Computed values

orthorhombic Sr2OCl2 (No. 65)
functional: DFT (PBEsol)
unit cell volume (Z = 2): 233.4 Å³

1T-silicon ditelluride
functional: r²SCAN+rVV10
unit cell volume: 83.83 Å³
number of formula units Z: 1